DFT results

Ag₄ZnCl₆ [Cc]
functional: r²SCAN+rVV10
energy above the convex hull: 41 meV atom⁻¹
E_coh: 2.86 eV/atom
mass density: 4.58 g/cm^3

Cs₂RbHgF₅ [Immm]
functional: r²SCAN
energy above the convex hull: 49 meV atom⁻¹
E_coh: 3.24 eV/atom
mass density: 5.22 g/cm^3
DFT+SOC formation energy: -2.457 eV/atom

Fr2KYbF6 [Fm-3m]
functional: r²SCAN
energy above the convex hull: 0.0 meV atom⁻¹
mass density: 6.07 g/cm^3
DFT+SOC formation energy: -3.464 eV/atom

BaSrInSbO6 [F-43m]
functional: r²SCAN
energy above the convex hull: 24 meV atom⁻¹
E_coh: 4.97 eV/atom
mass density: 6.67 g/cm^3
DFT+SOC formation energy: -2.387 eV/atom

YMgInS₄ [Imma]
functional: r²SCAN
energy above the convex hull: 28 meV atom⁻¹
E_coh: 4.46 eV/atom
mass density: 3.61 g/cm^3

RhSbS₄ [C2/m]
functional: r²SCAN+rVV10
energy above the convex hull: 0.0 meV atom⁻¹
E_coh: 3.95 eV/atom
mass density: 4.70 g/cm^3
DFT+SOC formation energy: -0.455 eV/atom

Sn₅W₈O₂₂ [P6₃/m]
functional: r²SCAN+U
energy above the convex hull: 27 meV atom⁻¹
mass density: 8.30 g/cm^3

SrAg₂CuCl₆ [P1]
functional: r²SCAN+rVV10
energy above the convex hull: 77 meV atom⁻¹
E_coh: 3.34 eV/atom
mass density: 3.99 g/cm^3

C₁₀H₂₁ClN₂O [P2₁]
functional: r²SCAN+rVV10
energy above the convex hull: 116 meV atom⁻¹
E_coh: 4.25 eV/atom
mass density: 1.28 g/cm^3

Cs₂LiSrCl₅ [Cmc2₁]
functional: r²SCAN+rVV10
energy above the convex hull: 38 meV atom⁻¹
E_coh: 3.76 eV/atom
mass density: 3.07 g/cm^3

K₃Y₂NpTe₆ [C2/m]
functional: r²SCAN+rVV10
energy above the convex hull: 0.0 meV atom⁻¹
E_coh: 4.20 eV/atom
mass density: 5.05 g/cm^3
DFT+SOC formation energy: -1.547 eV/atom

TlCeS₂Cl [P2₁/m]
functional: r²SCAN+rVV10
energy above the convex hull: 107 meV atom⁻¹
E_coh: 4.46 eV/atom
mass density: 5.06 g/cm^3
DFT+SOC formation energy: -1.599 eV/atom